Calculated properties

Within LDA, a freestanding sheet of tin sulfide SnS2 (two layers, parallel, S over S) is found to have a binding energy of the two layers of 0.066 J/m².
A freestanding sheet of bismuth selenide Bi2Se3 (two layers, parallel, Se over Bi) was studied in LDA, where its binding energy of the two layers equals 0.203 J/m².